Task: estimate the DFT (r2SCAN) result for Zr3TiSb2 (P-4m2).
Answer: ΔE_f -0.73 eV/atom